Simulation summary

| Formula | Symmetry | Functional | Gap slope with pressure [meV/GPa] | Calculated gap slope with log volume [eV] | Calculated least direct gap slope with log volume [eV] | Hydrostatic bulk modulus [GPa] |
|---|---|---|---|---|---|---|
| MgNb2S4 | Pnnm | r²SCAN | 7.1 | -0.65 | -0.83 | 92.2 |
| C18H20Au2N8 | P-1 | r2SCAN+rVV10 | -166 | 2.37 | 2.37 | 14.2 |